Simulation summary

At the HSE12 level, Pt₃Mg₂In (P4/mmm) shows a volume of 16.3 Å³/atom.